Simulation summary

lanthanum copper fluoride LaCuF4 [P4/mmm, #123]; DFT-r2SCAN; cell volume: 86.51 Å³; number of atoms in the cell: 6
Ba2ZnCd3Al2Si2 [C2]; r²SCAN+D3(BJ); cell volume: 467.7 Å³; number of atoms in the cell: 20
metaboric acid [P21, #4]; r²SCAN+rVV10; cell volume (16 atoms): 108.6 Å³
copper sesquioxide [R-3c, #167]; r²SCAN+U; cell volume (hexagonal axes, Z = 6): 282.6 Å³